Task: estimate the DFT-r2SCAN result for Na3YIn2O6 (#12).
Answer: unit cell volume 308.2 Å³ and number of formula units Z 2

Q: What does WC give for MnCu3Te4 (P-43m)?
A: The unit cell volume (Z = 1) is 187.5 Å³.

Task: estimate the SevenNet-0 (machine-learned potential) result for Cs2TeO2F4 (#139).
Answer: unit-cell volume 418.1 Å³ and number of atoms in the cell 18

Q: What does DFT-r2SCAN give for BaLaSiN3 (#64)?
A: The volume of the unit cell is 761.3 Å³, the number of atoms in the cell is 48 and the volume per atom is 15.86 Å³.

Task: estimate the MACE-MPA-0 (machine-learned potential) result for Rh5Co7 (#156).
Answer: conventional cell volume (12 atoms) 151.3 Å³

Q: What does PBE+D3(BJ) give for In2PAs (R3m)?
A: The conventional cell volume (hexagonal axes) is 329.9 Å³ and the number of formula units Z is 3.

Q: What does GFN1-xTB (tight binding) give for W2Zr2S7Se (P3m1) (remark: doubtful: it relaxed to a cell whose proportions differ from the given one's by over 8%)?
A: The conventional cell volume is 232.0 Å³, the number of atoms in the cell is 12 and the volume per atom is 19.33 Å³.

Q: What does DFT-r2SCAN give for Sc4Rh3Sn (#166)?
A: The unit cell volume (hexagonal axes) is 433.7 Å³ and the number of formula units Z is 3.

Q: What does DFT-r2SCAN give for CaAu3BiF2 (#99)?
A: The unit-cell volume (14 atoms) is 260.8 Å³ and the volume per atom is 18.63 Å³.

Q: What does PET-MAD-S 1.6 (machine-learned potential) give for GaAl2P3 (#119)?
A: The unit cell volume is 245.2 Å³, the number of atoms in the cell is 12 and the volume per atom is 20.43 Å³.

Task: estimate the r2SCAN-L result for SrInB2O6 (#148).
Answer: volume of the conventional unit cell (hexagonal axes) 377.4 Å³ and number of atoms in the cell 30

Task: estimate the r2SCAN-L result for PdTe (F-43m).
Answer: volume of the unit cell 219.5 Å³ and number of atoms in the cell 8

Q: What does PET-OMat-S (machine-learned potential) give for Cd5Se4Te (#119)?
A: The unit cell volume is 622.6 Å³, the number of atoms in the cell is 20 and the volume per atom is 31.13 Å³.

Q: What does DFT-HSE06 give for Ba(N3)2 (I4/mmm)?
A: The unit-cell volume (14 atoms) is 257.5 Å³.

Task: estimate the DFT (LDA) result for CdSc2O4 (#227).
Answer: volume of the unit cell 702.8 Å³ and number of formula units Z 8

Task: estimate the DFT-r2SCAN result for LaPt3 (Pm-3m).
Answer: volume of the unit cell 74.86 Å³ and number of formula units Z 1